First-principles data

| Formula | Space group | Theory | Theoretical bandgap energy [eV] |
|---|---|---|---|
| Sr2ScTaO6 | I4/m | hybrid DFT (HSE06) | 5.0 |